{"formula": "BiMoO₄F", "sg": "C2/m", "xc": "r2SCAN meta-GGA", "electron Fröhlich coupling constant": 6.80, "dimensionless Fröhlich hole–phonon coupling constant": 4.62, "hole polaron binding energy [meV]": 225, "polaron-renormalized hole effective mass [m_e]": 4.6, "mean LO phonon frequency ω_LO [meV]": 46}
{"formula": "gold (Au)", "xc": "HSE06 hybrid DFT", "computed band-gap energy [eV]": 0.00, "experiment": "band gap 0 eV (a metal, no gap)"}
{"formula": "Na₄CoCr₃O₈", "sg": "C2/m", "xc": "HSE06 hybrid DFT", "largest absolute integrated magnetization in any Cr atomic sphere [Bohr magnetons]": 2.47}
{"formula": "CoMnBO5", "sg": "P-1", "xc": "r²SCAN+U", "formation energy per atom [eV per atom]": -1.80}
{"formula": "Cu₂In", "sg": "Fd3̄m", "xc": "HSE06 hybrid DFT", "electronic DOS in a window of about ±0.2 eV centered on the Fermi energy [states/eV per atom]": 0.170}
{"formula": "LiGa(SeO₃)₂", "sg": "I4̄2d", "case": "evaluated at temperature T = 600 K", "xc": "r2SCAN meta-GGA", "50% quantile of the κ_L-weighted phonon frequency distribution for a 100 nm grain size [cm^-1]": 56, "90% quantile of the κ_L-weighted phonon frequency distribution for a 100 nm grain size [cm^-1]": 121}
{"formula": "ordered Hg₀.₅Cd₀.₅S₀.₅Se₀.₅", "sg": "Pmm2", "xc": "PET-OMAD-S (machine-learned potential)", "B_0 [GPa]": 54}
{"formula": "ordered ZnSiAs₁.₅P₀.₅", "sg": "C2", "case": "niobium on the silicon site, at the chemical potential limit most favorable to the defect", "xc": "r²SCAN with HSE06 band edges", "energy of formation for net charge +1 with the electron chemical potential at the VBM [eV]": 1.69, "energy of formation for net charge 0 with the electron chemical potential at the VBM [eV]": 2.21, "energy of formation for net charge -1 with the electron chemical potential at the VBM [eV]": 3.46, "energy of formation for net charge -2 with the electron chemical potential at the VBM [eV]": 5.85}
{"formula": "Zr3VF15", "sg": "R-3c", "xc": "r²SCAN+U shifted to the HSE06 gap", "long-wavelength index of refraction": 1.59, "high-frequency dielectric constant ε_∞": 2.54, "optical constant n at 589 nm": 1.61, "long-wavelength birefringence": 0.005, "birefringence at 589 nm": 0.004, "Abbe number": 69}
{"formula": "TiVN", "sg": "P3m1", "case": "(112̄0) surface, film thickness 7.2 Å", "xc": "r2SCAN meta-GGA", "electronic DOS in a window of about ±0.2 eV centered on the Fermi energy [states/eV per atom]": 0.597, "spin polarization ratio near the Fermi energy [%]": -3.94, "highest spin magnetic moment among all atomic sites [Bohr magnetons]": 1.139}
{"formula": "ordered Sr₀.₇₅Ca₀.₂₅O", "sg": "Pm3̄m", "xc": "r2SCAN meta-GGA", "formation energy per atom [eV per atom]": -3.01}
{"formula": "K₅Np₂F₁₂", "sg": "P1̄", "xc": "r²SCAN+U", "D(E_F) [per eV per atom]": 0.46}
{"formula": "Mg₄ZrNb₃N₈", "sg": "R3̄m", "case": "neutral nitrogen vacancy (next to 3 Mg, 2 Nb and 1 Zr), 32-atom cell, chemical potentials of the pure elements", "xc": "mBEEF", "remark": "doubtful: it includes the strain energy of another functional's geometry", "formation energy [eV]": 3.24}
{"formula": "F-43m InAs(110) on I-42d CuAlS2(110)", "xc": "r²SCAN+rVV10", "interface separation energy [J/m2]": 0.548, "shortest distance across the interface [angstrom]": 2.53, "interfacial dipole energy [eV]": -0.700}
{"formula": "Ca₂NiAu", "sg": "Amm2", "xc": "r2SCAN meta-GGA", "partial DOS of Ca 3d states at E_F per eV and Ca atom": 0.22, "partial DOS of Ni 3d states at E_F per eV and Ni atom": 0.39, "partial DOS of Au 5d states at E_F per eV and Au atom": 0.041}
{"formula": "NbCuSi", "sg": "P4/nmm", "xc": "r2SCAN meta-GGA", "volume per atom [Å3/atom]": 13.9}